Q: What does r²SCAN shifted to the HSE06 gap give for Ba₃P₁₄ [P2₁/c]?
A: The computed offset of the absorption onset above the band gap is 0.12 eV, the E_onset (direct absorption, α = 10/μm) is 2.76 eV, the direct absorption coefficient at 589 nm is 0.00 per μm and the ideal solar cell efficiency η (thickness L = 0.5 μm, direct absorption) is 10.4 %.

Task: estimate the r²SCAN+rVV10 result for Na₂NbI₆ [R-3] (remark: the magnetic order is undecided).
Answer: net spin moment 0.11 Bohr magnetons per atom

Task: estimate the PBE0 result for Hf on Al's site next to interstitial N in wurtzite AlN [P63mc].
Answer: pairing energy for Hf_Al (q = +1) + Nᵢ (q = +1) -> (Hf_Al–Nᵢ) (q = +2) (energy cost of separating the pair) -0.69 eV, pairing energy for Hf_Al (q = +1) + Nᵢ (q = 0) -> (Hf_Al–Nᵢ) (q = +1) (energy cost of separating the pair) 0.78 eV, pairing energy for Hf_Al (q = +1) + Nᵢ (q = -1) -> (Hf_Al–Nᵢ) (q = 0) (energy cost of separating the pair) 1.64 eV and pairing energy for Hf_Al (q = +1) + Nᵢ (q = -3) -> (Hf_Al–Nᵢ) (q = -2) (energy cost of separating the pair) 2.95 eV

Q: What does r²SCAN give for ThAs8O18 [C2/c]?
A: The electron effective mass is 7.50 mₑ.

Task: estimate the r²SCAN result for NaCd₄P₃ [R-3m].
Answer: E above hull 0.0 meV atom⁻¹, energy of cohesion 2.21 eV atom⁻¹ and density 5.15 g/cc

Task: estimate the r²SCAN+rVV10 with HSE06 band edges result for a Ni-on-Li substitution (NiLi) in LiTlS [P4/nmm].
Answer: no-phonon line energy for hole trapping by the defect in charge state 0 1.13 eV, structural relaxation energy after a defect of charge 0 captures a hole 0.91 eV, average vibrational quantum for hole capture by a center of charge 0 18 meV, lower bound on the electron–phonon coupling strength (Huang–Rhys S) for hole capture at defect charge 0 51.1 and classical barrier for nonradiative hole capture in charge state 0 0.01 eV

Q: What does r²SCAN give for SrIr₆SiAs₃ [P-6m2]?
A: The mean net atomic charge of Sr from Bader analysis is 1.37 e, the mean net atomic charge of Ir from Bader analysis is -0.49 e, the mean net atomic charge of Si from Bader analysis is 1.50 e and the mean net atomic charge of As from Bader analysis is 0.02 e.

Task: estimate the r²SCAN result for KMnTiS₃ [P-1].
Answer: effective hole mass along a direction 14 degrees from the crystallographic b axis 4.2 mₑ and m_h at 6° to [001] 5.3 mₑ

Q: What does r²SCAN give for La2Zn4GaSi3 [P-4m2]?
A: The lanthanum 5d occupation number per atom is 2.4, the La 5d-band center vs. E_F (occupied states) is -3.32 eV, the lanthanum 4f occupation number per atom is 0.2, the La 4f-band center vs. E_F (occupied states) is -1.87 eV, the zinc 3d occupation number per atom is 9.9 and the Zn 3d-band center vs. E_F (occupied states) is -8.22 eV.

Task: estimate the r²SCAN shifted to the HSE06 gap result for Sr2BN2H [Pnma].
Answer: refractive index in the long-wavelength limit 1.93, optical dielectric constant 3.72, real part of the complex refractive index at 589 nm 1.99, optical anisotropy Δn in the long-wavelength limit 0.157, optical anisotropy Δn (589 nm) 0.181 and V_d 22

Task: estimate the r²SCAN with HSE06 band edges result for Sr on a GaN (0001) substrate (remark: this method failed its lab check).
Answer: Schottky barrier Φ_n 0.47 eV and Schottky barrier Φ_p 2.68 eV

Q: What does r²SCAN+rVV10 shifted to the HSE06 gap give for Cs₂HgCdCl₆ [Fm-3m]?
A: The refractive index in the long-wavelength limit is 1.88, the optical dielectric constant is 3.54, the real part of the complex refractive index at 589 nm is 1.95, the E_onset (direct absorption, α = 1/μm) is 2.77 eV, the computed offset of the absorption onset above the band gap is 1.02 eV and the E_onset (direct absorption, α = 10/μm) is 4.23 eV.

Task: estimate the r²SCAN result for Ce2CoGa9Ge2 [P4/nmm].
Answer: cobalt electric field gradient (V_zz) 0.97 ×10²¹ V/m², η_Q(Co) 0.00, magnitude of e²qQ/h at the Co site 9.85 MHz and Co NQR frequency ν_NQR (highest line) 2.11 MHz

Q: What does r²SCAN give for Sc₃CuAl₃Si₂ [P-62m]?
A: The ω_p is 3.65 eV, the Fermi velocity v_F (rms) is 4.49 ×10⁵ m/s, the bulk resistivity × electron mean free path is 17.2 ×10⁻¹⁶ Ω m², the minimum plasma energy ħω_p is 2.68 eV, the largest principal plasma frequency is 4.05 eV and the ρλ product along the best axis is 14.3 ×10⁻¹⁶ Ω m².

Q: What does HSE give for Rb₄H₂O₂BrCl [Pm]?
A: The electron effective mass is 0.42 mₑ.

Task: estimate the r²SCAN result for Ca3Ni2 [Cmmm].
Answer: d ln μ/d ln V of the magnetic moment μ 6.24 and inverse volume compressibility 33.0 GPa

Task: estimate the GGA-PBEsol result for the (100) facet of Zr₂Ti₂BiSb [I4mm] (6.0 Å thin film).
Answer: surface energy σ 1.72 J/m^2

Task: estimate the r²SCAN result for AgSr₂Br₅ [C2/c].
Answer: density 4.708 g/cc, average distance from each atom to its closest neighbor 2.936 Å, a-axis length 16.77 Å, b 7.226 Å, unit-cell parameter c 7.997 Å and conventional-cell β 96.25 °

Task: estimate the r²SCAN+rVV10 result for C₄H₉CuNO₃ [P2₁/c].
Answer: nitrogen electric field gradient (V_zz) -5.41 ×10²¹ V/m², η_Q(N) 0.53, magnitude of e²qQ/h at the N site 2.67 MHz, N NQR frequency ν_NQR (highest line) 2.36 MHz, copper electric field gradient (V_zz) -9.13 ×10²¹ V/m² and η_Q(Cu) 0.11

Q: What does GGA-PBEsol give for Na₂HgSnSe₃S [P1]?
A: The longitudinal sound velocity v_l (polycrystalline) is 2.720 km s⁻¹, the transverse wave speed c_T in a polycrystalline solid is 1.180 km s⁻¹ and the Debye temperature from elastic constants is 128.6 K.

Q: What does vdW-DF3-opt2 give for post-perovskite CaPtO₃?
A: The enthalpy of formation is -1.80 eV atom⁻¹.

Task: estimate the r²SCAN result for Ca₃Pd₄Ga₂ [C2/m].
Answer: DOS at E_F 0.44 per eV per atom

Q: What does r²SCAN + SOC give for CrCo14Ni [P4/mmm]?
A: The orbital magnetic moment of chromium with spins along c is -0.006 Bohr magnetons, the Cr orbital moment for magnetization along the a axis is -0.002 Bohr magnetons and the Ni orbital moment for magnetization along the a axis is 0.044 Bohr magnetons.

Q: What does r²SCAN+U give for FeV₃(PO₄)₆ [R3] (remark: without LO-TO splitting)?
A: The highest-frequency Γ mode without LO–TO splitting is 1245 cm^-1.

Q: What does r²SCAN give for Cu2Sb-type manganese aluminum germanide?
A: The bulk modulus B_0 is 110 GPa.

Q: What does r²SCAN give for CsGeB3O7 [Pna21]?
A: The cesium electric field gradient (V_zz) is -4.93 ×10²¹ V/m², the η_Q(Cs) is 0.36, the magnitude of e²qQ/h at the Cs site is 0.409 MHz, the Cs NQR frequency ν_NQR (highest line) is 0.086 MHz, the germanium electric field gradient (V_zz) is -5.94 ×10²¹ V/m² and the η_Q(Ge) is 0.74.

Task: estimate the r²SCAN+rVV10 with HSE06 band edges result for a Cr-on-Mg substitution (CrMg) in BaMg₂P₂ [P-3m1] (at the allowed chemical potentials that minimize its formation energy).
Answer: formation energy at the VBM for charge state +3 0.13 eV, formation energy at the VBM for charge state +2 -0.32 eV, formation energy at the VBM for charge state +1 0.15 eV, formation energy at the VBM for charge state 0 0.98 eV and formation energy at the VBM for charge state -1 2.27 eV

Task: estimate the r²SCAN+U+rVV10 result for VOBr (vanadium(III) oxybromide) [Pmmn].
Answer: DOS effective mass m*_DOS (holes) 8.0 mₑ, N_v at 300 K 5.6e+20 cm^-3 and splitting between the top valence band and the next same-spin band 0.00 eV

Q: What does vdW-DF2 give for Mg₃Al₂Si₃O₁₂ [Ia-3d]?
A: The a-axis length is 11.671 Å.
Measurements on it find a = 11.459 Å (pyrope).

Q: What does DD-RSH-CAM give for an As-on-Si substitution (AsSi) in Ru₂HfSi [Fm-3m] (remark: further charges may be stable)?
A: The (+1/0) defect level above the top of the valence band is 0.64 eV and the (+1/0) defect level below the bottom of the conduction band is 0.00 eV.

Task: estimate the r²SCAN result for La₉In₅S₂₁ [R3].
Answer: density of states effective mass for electrons 3.6 mₑ, effective conduction band density of states (300 K) 1.7e+20 cm^-3, energy difference between the first and second conduction bands 0.03 eV, effective mass of a hole (m*_h) 1.1 mₑ, DOS effective mass m*_DOS (holes) 1.4 mₑ and N_v at 300 K 4.1e+19 cm^-3

Q: What does r²SCAN+U give for Cu2MgO4 [I41/amd]?
A: The elastic shear modulus is 28 GPa and the Young's modulus of elasticity is 77 GPa.